Calculated properties

With DFT (LDA), we obtain for Sc5AgS8 [F-43m] a reciprocal of the direction-averaged inverse hole effective mass of 0.791 m_e.

With r2SCAN+rVV10, we obtain for BaCd4Al12Se9S12 [Cm] a modulus of elasticity in shear of 20 GPa and a Young modulus of 50 GPa.

Calculations on SrCaZnP2 [Cmc21] (T = 600 K) with DFT (r2SCAN) yield a phonon frequency below which 50% of the heat is carried of 49 cm⁻¹ and a phonon frequency below which 90% of the heat is carried of 137 cm⁻¹.

Calculations on substitutional N on the P site (NP) in zinc-blende indium phosphide [F-43m] with hybrid DFT (HSE06) yield a total magnetisation (charge state 0) of 0 Bohr magnetons.

Calculations on SrVO3 [P4/mbm] with r2SCAN+U yield an electric field gradient (EFG) V_zz at strontium nuclei of 1.75 ×10²¹ V/m², an EFG asymmetry parameter η at the Sr site of 0.00, a Sr quadrupolar coupling constant C_Q (absolute value) of 12.9 MHz, a highest ν_NQR(Sr) of 2.15 MHz, an electric field gradient (EFG) V_zz at vanadium nuclei of -3.04 ×10²¹ V/m² and an EFG asymmetry parameter η at the V site of 0.50.

With DFT (r2SCAN), we obtain for YPd7Bi2 [I4/mmm] a N(E_F) of 0.27 per eV per atom.

With DFT (r2SCAN), we obtain for BaRuO4 [Pnma] a formation energy from the elements of -1.79 eV per atom.

With DFT (PBEsol), we obtain for Ba3SrNb2O9 [P-3m1] ((10-10) in-plane biaxial strain of -1.5%) a lowest optical-branch frequency at the BZ center (negative for an imaginary mode) of -118.9 cm⁻¹.

With r2SCAN+rVV10, we obtain for Ca5AgCl12 [C2/m] an electric field gradient (EFG) V_zz at silver nuclei of -12.8 ×10²¹ V/m² and an EFG asymmetry parameter η at the Ag site of 0.16.

Calculations on NaLiMoCl6 [P-31c] with r2SCAN+U yield a distance to the convex hull of 9 meV/atom and a density of 2.64 g/cm3.

With SevenNet-l3i5 (machine-learned potential), we obtain for Al3PAs2 [P3m1] (with the lattice vectors of Al3PSb2) a lowest optical-branch frequency at the BZ center (negative for an imaginary mode) of 47.49 cm⁻¹.

With DFT (r2SCAN), we obtain for ZrMoN [P4/nmm] a bare Drude plasma energy of 5.03 eV, a smallest principal Drude plasma energy ħω_p of 4.71 eV, a lowest-energy plasmon of 15.54 eV, a solar-weighted absorptance of an optically thick sample of 48 %, a T_vis of a 10 nm film of 32 % and a spectral width of the indefinite-permittivity range of 0.00 eV.